Calculations on ZrPO$_{4}$F (space group C2/c, no. 15) (at 600 K) with r2SCAN yield an intragrain lattice thermal conductivity along a for a grain size of 100 nm of 2.9 W/m·K, a phonon thermal conductivity in the b direction inside one 100 nm grain of 0.99 W/m·K and an intragrain lattice thermal conductivity along c for a grain size of 100 nm of 2.7 W/m·K. With r2SCAN with HSE06 band edges, we obtain for a S interstitial in normal spinel In$_{2}$MgS$_{4}$ (in the growth that favours it most) (remark: further charges may be stable) a midgap formation energy of 1.50 eV. With r2SCAN+D3(BJ), we obtain for Al2SeSCl2 (space group Pm) a median optical excitation energy of 8.090 eV. Calculations on PuH3 (space group P63/mmc) with HSE06 (remark: not the ground state) yield a DOS within ~0.4 eV of E$_{F}$ of 0.030 states/eV per atom, a spin polarization near E$_{F}$ of 99.69 % and a maximum site-projected spin moment of 4.059 Bohr magnetons.